Simulation summary

Na5Mn5P4N (space group P4/n, tetragonal)
functional: DFT-r2SCAN
conventional cell volume: 541.5 Å³
number of formula units Z: 2

C (space group Fd-3m)
functional: PET-OMat-S (machine-learned potential)
volume of the unit cell: 45.64 Å³
number of atoms in the cell: 8

Pa2ZrO6S (space group P-3m1, trigonal)
functional: r2SCAN+rVV10
volume of the conventional unit cell (20 atoms): 293.6 Å³

La2Pt3GaAl4 (space group P-4m2, tetragonal)
functional: DFT-r2SCAN
cell volume (10 atoms): 197.2 Å³
volume per atom: 19.72 Å³

Zr2Pd4ZnAl (space group P-3m1)
functional: r2SCAN+rVV10
cell volume: 134.8 Å³
number of atoms in the cell: 8

HfZrMoIr (space group F-43m)
functional: optB88-vdW
unit-cell volume: 285.6 Å³
number of formula units Z: 4
volume per atom: 17.85 Å³

GaAlBP3 (space group Cm, monoclinic)
functional: DFT (LDA)
unit cell volume (Z = 4): 390.0 Å³
volume per atom: 16.25 Å³

spodumene (LiAlSi2O6)
functional: vdW-DF2
unit cell volume: 411.6 Å³
number of formula units Z: 4

ZrHfN2 (space group P4/mmm, tetragonal)
functional: MACE-MPA-0 (machine-learned potential)
cell volume V: 47.76 Å³
number of atoms in the cell: 4

Sr2SnTiO6 (space group P4/mmm, tetragonal)
functional: SevenNet-0 (machine-learned potential)
volume of the conventional unit cell: 130.8 Å³
number of formula units Z: 1

Sc4TeSe3 (space group Pmmm, orthorhombic)
functional: DFT-r2SCAN
unit cell volume: 173.6 Å³
number of formula units Z: 1

Tl2TeO3 (space group C2, monoclinic)
functional: optB86b-vdW
volume of the unit cell (Z = 4): 522.7 Å³

As3InS6 (space group Cmc21)
functional: DFT-PBEsol
unit cell volume: 921.7 Å³
number of atoms in the cell: 40

AuCdPb8 (space group C222, orthorhombic)
functional: DFT-PBE
cell volume: 626.7 Å³
number of atoms in the cell: 20
volume per atom: 31.33 Å³

CSi7 (space group R3m, rhombohedral)
functional: DFT (LDA)
volume of the unit cell (hexagonal axes, Z = 3): 417.8 Å³

AgCd2AlTe4 (space group I-42m)
functional: DFT-r2SCAN
unit cell volume (Z = 2): 526.7 Å³